With r2SCAN+rVV10, we obtain for monoclinic sodium aluminum hexafluoride a formation energy of -3.5 eV per atom. Experimentally, it has a formation enthalpy of -3297 kJ/mol (cryolite, monoclinic, 298 K).

With PET-OMat-S (machine-learned potential), we obtain for orthorhombic In₄GaBSb₆ [C222] (remark: without LO-TO splitting) a highest zone-center phonon frequency of 426 cm⁻¹.

Calculations on amorphous (Ta₂O₅)₀.₅₁₄(Al₂O₃)₀.₂₃₄(La₂O₃)₀.₁₂₁(SiO₂)₀.₁₃₁ with r2SCAN+rVV10 (remark: a learned potential made the glass) yield a Cahill-Pohl minimum thermal conductivity at 300 K of 0.84 W/(m K), a Cahill-Pohl minimum thermal conductivity at high temperature of 0.91 W/(m K), a longitudinal speed of sound of 4.41 km/s and a transverse speed of sound of 2.42 km/s.

With r2SCAN+U, we obtain for LiFe5O8 [P4332] (at 300 K) a cubic forces at classical thermal displacements percent of harmonic of 17, a four phonon percent of heat carrying phonons scattering of 3 and a tunnelling percent of conductivity of 5.

Calculations on monoclinic La₄Y₂O₉ [C2/m] with r2SCAN yield a shear modulus of 51 GPa and a Young's modulus of 136 GPa.

With r2SCAN, we obtain for tetragonal MgZnGa₆ [P4/mmm] a mean Bader basin volume (Mg) of 8.8 Å³, a mean Bader basin volume (Zn) of 15.9 Å³ and a mean Bader basin volume (Ga) of 20.7 Å³.

Calculations on rhombohedral magnesium aluminium oxide [R3m] with r2SCAN yield an electron density of states mass of 0.48 m_e, an effective density of conduction states at 300 K of 8.4e+18 per cm³, a distance to the next conduction band of 0.53 eV, a hole mass of 6.9 m_e, a hole density of states mass of 12 m_e and an effective density of valence states at 300 K of 1e+21 per cm³.

Calculations on electrons in zabuyelite (Li2CO3) [C2/c] with HSE06+SOC yield a Seebeck coefficient at 900 K (doping 1e+18 per cm³) of -734 μV/K, a Seebeck coefficient at 900 K (doping 1e+19 per cm³) of -535 μV/K, a Seebeck coefficient at 900 K (doping 1e+20 per cm³) of -338 μV/K and a Seebeck coefficient at 900 K (doping 1e+21 per cm³) of -150 μV/K.

Calculations on Eu2Co3O8 [C2/m] with r2SCAN+U yield a net magnetic moment of 0.0 μB per atom.

Calculations on SnV4S8 [F-43m] with r2SCAN+U and PBEsol+U (remark: signs depend on the cell's orientation) yield a piezoelectric stress coefficient (e14) of 0.05 C/m², a piezoelectric stress coefficient (e16) of 0.05 C/m², a piezoelectric stress coefficient (e21) of 0.12 C/m², a piezoelectric stress coefficient (e22) of -0.03 C/m², a piezoelectric stress coefficient (e23) of -0.05 C/m² and a piezoelectric stress coefficient (e25) of 0.06 C/m².

With HSE06, we obtain for Zn3Te2S [Cc] a calculated least direct gap of 2.34 eV.

Calculations on rhombohedral CsNa₂Cu₃P₂ [R3̄m] with r2SCAN yield an electron mass (in the ab plane) of 0.15 m_e and an electron mass (along c) of 0.63 m_e.

Calculations on orthorhombic Au₄InGaSn₂ [Imma] with r2SCAN yield a reflectance (450 nm) of 85 %, a reflectance (550 nm) of 83 %, a reflectance (633 nm) of 81 % and a reflectance (650 nm) of 80 %.

With r2SCAN+SOC, we obtain for free holes in orthorhombic Ca₂InN [Cmcm] (remark: The undoped crystal's own electrons and holes change the coefficient by 10 μV/K or more up to 10²¹ per cm³ at 300 K, up to 10²¹ at 600 K and up to 10²¹ at 900 K, and the second set's often at heavier doping and lower temperature too. Those values hang on the overlap, and on giving electrons and holes the same relaxation time. r2SCAN can close a real gap. HSE06 gives these bands no gap) a Seebeck coefficient at 900 K (doping 1e+18 per cm³) of 10 μV/K, a Seebeck coefficient at 900 K (doping 1e+19 per cm³) of 11 μV/K, a Seebeck coefficient at 900 K (doping 1e+20 per cm³) of 11 μV/K and a Seebeck coefficient at 900 K (doping 1e+21 per cm³) of 10 μV/K.

With r2SCAN+rVV10, we obtain for a cubic Pt(100)/orthorhombic GeSe(100) stack (remark: this method failed a lab check: work of separation) a work of separation of 2.09 J/m².

Calculations on orthorhombic Na₂YbMoO₄(PO₄) [Ibca] with r2SCAN yield a sizes of spin moments (with spin-orbit coupling, Yb) of 0.88 μB and a net spin moment (with spin-orbit coupling) of 0.92 μB per formula unit.

With r2SCAN, we obtain for trigonal ScAlWO₆ [P3̄1c] an electron mass (in the ab plane) of 1.1 m_e and an electron mass (along c) of 2.4 m_e.

With r2SCAN, we obtain for Fe and Y on each other's sites in Y2Fe17C3 [R-3m] (charge: 0) an energy to exchange two nearby atoms of 3.95 eV.

With r2SCAN+SOC, we obtain for electron transport in dolomite-type MgSn(BO₃)₂ a Seebeck coefficient at 900 K (doping 1e+18 per cm³) of -608 μV/K, a Seebeck coefficient at 900 K (doping 1e+19 per cm³) of -411 μV/K, a Seebeck coefficient at 900 K (doping 1e+20 per cm³) of -221 μV/K and a Seebeck coefficient at 900 K (doping 1e+21 per cm³) of -81 μV/K.

Calculations on the (100) surface of Rb2AgCl3 [Pnma] (ending in Rb over Cl) with r2SCAN+rVV10 yield a calculated gap at face of 3.12 eV.

With HSE06+SOC, we obtain for free holes in triclinic ScPSe₄ [P1̄] a highest power factor over relaxation time (300 K) of 12 ×10¹⁰ W/(m K² s), a highest power factor over relaxation time (600 K) of 21 ×10¹⁰ W/(m K² s) and a highest power factor over relaxation time (900 K) of 27 ×10¹⁰ W/(m K² s).

With HSE06, we obtain for monoclinic K₃Co₂F₇(311) [C2] (outermost layer KF, subsurface Co and 2 F, from the bulk band edges) a surface ionization energy of 6.4 eV.

With r2SCAN+rVV10, we obtain for monoclinic BaIn₂P₂(100) [P2₁/m] (outermost layer In, subsurface P) a tensile surface stress averaged over directions of 0.8 N/m.

With r2SCAN+rVV10, we obtain for Pm-3m VRh3(111) on P312 SrGeTeO6(11-20) a shortest distance across of 1.79 Å and an interface dipole of 0.197 eV.